DFT results

- TeO$_3$ (tellurium trioxide) [#136]: HSE06 hybrid DFT min[E$_{CB2}$(k) − E$_{CB1}$(k)] for k near the CBM (HSE06, up to 5 eV) 1.50 eV